Computed values

We ran r²SCAN on ZnBe4O5 (I-4) and found that its modulus of rigidity is 124 GPa and its Young's modulus (Y) is 310 GPa.
When an indium-site vacancy paired with a substitutional nitrogen impurity at the phosphorus site in InP is calculated with r²SCAN (remark: N_P–v_In can rearrange into a lower defect), the charge-state transition level (2-/3-) referenced to the VBM is 0.65 eV.
When V2TiAlO6 (R3, #146) is calculated with r2SCAN+U, the distance to the convex hull is 46 meV/atom and the calculated density is 4.58 g cm⁻³.
We ran PBEsol on WRuTiN3 (P-6, #174) and found that its wavenumber of the lowest-lying optical phonon at the Brillouin zone centre (negative if imaginary) is -196.4 1/cm.
We ran dielectric-dependent PBE0 on an a-Zr0.8Sm0.2O1.38N0.35/4H-SiC gate stack (remark: a learned potential made the glass; 4f levels left out) and found that its theoretical gate dielectric bandgap is 4.186 eV.
When C20H26N4O6S2 (P-1, #2) is calculated with HSE06, the theoretical energy gap is 3.02 eV.
When an oxygen interstitial in Ti3Bi4O12 (Pc, #7) (optimal growth conditions for forming the defect) is calculated with r2SCAN with HSE06 band edges (remark: further charges may be stable), the formation energy with the Fermi level at midgap is 1.82 eV.
We ran r²SCAN on ordered AgGaSe1.5S0.5 (C2, #5) and found that its bulk modulus (K) is 49.8 GPa.
When C10H16ClNO4 (P21/m, #11) is calculated with r2SCAN+rVV10, the ⟨q_Bader⟩(C) is 0.01 e, the ⟨q_Bader⟩(H) is 0.12 e, the ⟨q_Bader⟩(O) is -1.06 e, the ⟨q_Bader⟩(N) is -1.15 e and the ⟨q_Bader⟩(Cl) is 3.32 e.
We ran r²SCAN on InCuZr4N2 (P-6m2, #187) and found that its interband imaginary permittivity ε″ at 0.5 eV is 28, its interband imaginary permittivity ε″ at 0.75 eV is 29, its interband imaginary permittivity ε″ at 1 eV is 37, its interband imaginary permittivity ε″ at 1.25 eV is 41, its interband imaginary permittivity ε″ at 1.5 eV is 29 and its interband imaginary permittivity ε″ at 2 eV is 16.
We ran r²SCAN on Si3Ge2Sn (I-4m2, #119) (+2.4% [001] uniaxial strain) and found that its V/N is 23.3 Å3/atom.
When Co5Fe (Cmmm, #65) is calculated with r2SCAN + spin-orbit coupling, the MAE/V is 0.26 MJ/m³, the magnetic anisotropy energy (MAE) is 0.018 meV per magnetic atom, the anisotropy field is 0.31 T, the hardness parameter κ is 0.27, the BH_max limit is 439 kJ/m³ and the spin magnetisation is 2.10 T.
When an oxygen-site vacancy in pyrochlore Nb2Ca2O7 (Wyck. 8a, frac. coords. 0.12 0.12 0.12) is calculated with HSE06 (remark: further charges may be stable; The perfect crystal gains by a distortion that a defect or a carrier set off in another calculation, so it is probably unstable at 0 K, and these numbers are for the undistorted form), the charge-state transition level (2+/0) referenced to the VBM is 2.38 eV and the charge-state transition level (2+/0) under the CBM is 0.55 eV.
When ordered NbW0.5Mo0.5C2 (P3m1, #156) is calculated with HSE06 (remark: doubtful: it includes the strain energy of another functional's geometry), the formation energy per atom is -0.19 eV per atom.
We ran r2SCAN+rVV10 on Al2Zn4Te5(101) surface (I41/amd, #141) and found that its work function Φ is 3.70 eV.
We ran r2SCAN+rVV10 on AlScTe3 (Ama2, #40) (remark: elastically unstable) and found that its elastic modulus c44 is -5.5 GPa, its elastic modulus c55 is 22.3 GPa and its elastic modulus c66 is 12.4 GPa.
We ran r²SCAN on cubic double perovskite NbAlSr2O6 and found that its effective mass of electrons is 0.94 m_0.
We ran r²SCAN on ThRu2GeSi (I4mm) and found that its V_zz(Si) is 3.02 ×10²¹ V/m² and its (V_xx − V_yy)/V_zz at the Si site is 0.00.
We ran HSE06 on BiTeF (P63mc, #186) and found that its theoretical direct band gap is 1.981 eV and its orientationally averaged effective hole mass (harmonic average) is 0.490 m_0.
When In2Cu (Fm-3m, #225) is calculated with r²SCAN (remark: doubtful: differences from other cells or methods may come from unequal k-meshes, smearings or other settings), the mean coefficient of linear thermal expansion at room temperature is 19.06 10⁻⁶/K and the overall Grueneisen parameter (T = 300 K) is 2.041.
We ran TASK on NaBaCdGaS4 (I-4) and found that its theoretical offset of the lowest direct gap above the band gap from the TASK meta-GGA is 0.00 eV.
When Gd3N2S (P-3m1, #164) is calculated with r²SCAN, the CIE 1976 lightness is 44, the a* (CIELAB colour) is 2, the b* (CIELAB color) is -16 and the C* (CIELAB color) is 16.
We ran r²SCAN on PdIr3Y4 (P4/mmm, #123) and found that its volume-normalised absorption cross-section of a small spherical particle in water over 400–700 nm is 25 μm²/μm³ and its volume-normalised absorption cross-section of a small spherical particle in water over 700–1350 nm is 4.8 μm²/μm³.
When In9Ir2Ba(0001) surface (P6/mmm, #191) (terminated by half a plane of In over BaIr2In3) is calculated with r²SCAN, the surface energy σ is 0.83 J/m².